Computed values

Task: estimate the r2SCAN+D3(BJ)-ATM result for Mg2HgO3 [#166].
Answer: enthalpy of formation -2.13 eV per atom